According to DFT (r2SCAN), Y2ScGe2 (P4/mbm) has a colour CIELAB (L*) of 73, a colour CIELAB (a*) of -1, a colour CIELAB (b*) of 1 and a colour CIELAB (C*) of 2. According to DFT (r2SCAN), Pd2Pt4Bi (C2/m) has a colour CIELAB (L*) of 85, a colour CIELAB (a*) of 0.00, a colour CIELAB (b*) of 4 and a colour CIELAB (C*) of 4. At the DFT (r2SCAN) level, α-zirconium (P63/mmc) shows a colour CIELAB (L*) of 84, a colour CIELAB (a*) of -2, a colour CIELAB (b*) of 2 and a colour CIELAB (C*) of 3. At the DFT (r2SCAN) level, La2Pd3AlSi4 (P-4m2) shows a colour CIELAB (L*) of 74, a colour CIELAB (a*) of -1, a colour CIELAB (b*) of 2 and a colour CIELAB (C*) of 2.